At the PET-MAD-S 1.6+D3(BJ) (machine-learned potential) level, HfZrSnS₆ (space group Cm) shows a cell volume of 409.5 Å³ and a number of atoms in the cell of 18. At the DFT (PBE) level, La₂Fe₂I (space group P6₃/mmc) shows a unit cell volume of 261.1 Å³ and a number of formula units Z of 2. According to HSE06 hybrid DFT, KCoF₄ (space group Pmm2) has a conventional cell volume of 270.4 Å³ and a number of formula units Z of 3. At the r2SCAN+D4 level, Li₂LuCu₂Te₄ (space group P3̄m1) shows a unit-cell volume (Z = 1) of 213.7 Å³.